DFT results

| formula | symmetry | system | experimental value | method | remark | result |
|---|---|---|---|---|---|---|
| Rb3Ac3PaSe8 | #166 | - | - | r²SCAN+rVV10 | - | density of states effective mass for electrons 5.6 mₑ; electron effective density of states (Nc) at 300 K 3.4e+20 cm^-3; E(next same-spin CB) − E(lowest CB) 0.00 eV; opposite-spin CB edge relative to the overall CB minimum 0.08 eV; density of states effective mass of holes 13 mₑ; valence-band effective DOS at 300 K 1.1e+21 cm^-3 |
| SrYAgSe3 | #12 | - | - | PBEsol | - | elastic Debye temperature θD 245.9 K |
| lucabindiite (KAs4O6Cl) | - | - | - | r²SCAN+rVV10 | - | K 36.5 GPa |
| Zr0.938Cr0.062O2 | #14 | random solid solution | - | HSE06 | - | calculated band-gap energy 2.7 eV |
| Pd5NiGe4 | Pm | +1.5% uniaxial strain along [100], other dimensions held | - | HSE12s | - | calculated band-gap energy 0.0 eV |
| InGaBr2 | #11 | - | - | r²SCAN+rVV10 | - | ΔE_hull 73 meV/atom; cohesion energy 2.79 eV atom⁻¹; volumetric mass density 4.96 g cm⁻³ |
| smirnite (Bi2O2(TeO3)) | - | - | refractive index 2.46 (smirnite, at 589 nm, greatest principal value) | HSE06 | - | electronic part of the relative permittivity (εel) 4.84; refractive index 2.20; birefringence 0.063; normal-incidence reflectance below the band gap 0.141; electronic dipole polarizability 17.5 Å³ per formula unit |
| MoFePt6 | #123 | - | - | r2SCAN | - | modulus of the Mo atomic spin moment with SO coupling 0.45 μ_B; modulus of the Fe atomic spin moment with SO coupling 3.51 μ_B |
| W2RuNi | #25 | uniaxial strain ∥ [001]: +2%, transverse dimensions constant | - | AM05 | - | Fermi velocity averaged over the Fermi surface 3.424 10⁵ m/s; strain energy 7.585 meV/atom; axial stress under uniaxial loading (tensile positive) 8.881 GPa |
| GaAs | - | nearest-neighbor V_Ga–Be_Ga pair | - | HSE06 | Be_Ga–v_Ga can rearrange into a lower defect; another spin is within 0.1 eV | total magnetization for charge state q = -1 3 μ_B |
| NiPt6Al | #69 | - | - | r2SCAN | - | bare plasma frequency ωpl 4.90 eV; Fermi velocity vF (rms) 4.15 ×10⁵ m/s; product of electrical resistivity ρ and carrier mean free path λ 9.79 ×10⁻¹⁶ Ω m²; lowest free-carrier plasma energy 4.04 eV; maximum plasma energy ħω_p 6.04 eV; best-axis ρλ 6.88 ×10⁻¹⁶ Ω m² |
| MnFeAl4 | #123 | spin-unpolarized | - | r2SCAN | - | ΔEf -0.2 eV atom⁻¹ |
| MgHf2O5 | #63 | Cl_O, 4c (0, 0.77, 0.25) | - | r²SCAN with HSE06 band edges | further charges may be stable | luminescence band width at 300 K for capture of a hole by the defect with charge 0 0.73 eV |
| Ca2Ga2O5 | #46 | - | - | r2SCAN | - | 1D u_rms(Ca) at 0 K 0.047 Å; 1D u_rms(Ga) at 0 K 0.037 Å; 1D u_rms(O) at 0 K 0.057 Å |
| HfLi2Ag2Hg | Cm | - | - | PBEsol | - | DOS within ~0.4 eV of EF 0.464 states/eV per atom |
| HfNbSi | #62 | - | - | r2SCAN | - | magnitude of the Nb quadrupole coupling constant 16.4 MHz; highest ν_NQR(Nb) 2.57 MHz; principal component of the electric field gradient at the silicon site -1.94 ×10²¹ V/m²; EFG asymmetry parameter η at the Si site 0.39 |